Computed values

CuNiO2 (C2/m) by r²SCAN+U -> root-mean-square displacement of Cu along one axis at 298 K 0.071 angstrom, root-mean-square displacement of Ni along one axis at 298 K 0.065 angstrom, root-mean-square displacement of O along one axis at 298 K 0.074 angstrom